Calculated properties

formula  space group  theory  result
C5H5NO2  P212121  r2SCAN+rVV10  cell volume 489.8 Å³; number of formula units Z 4
Cs2Cu3ZrF12  R-3m  PET-OMat-S (machine-learned potential)  unit cell volume (hexagonal axes, 54 atoms) 955.2 Å³; volume per atom 17.69 Å³
Ca23ZrW7PoO48  P-1  r2SCANh  cell volume (80 atoms) 1034 Å³
AcHCl2  P6_3/mmc  optB86b-vdW  volume of the unit cell (Z = 2) 194.7 Å³; volume per atom 24.34 Å³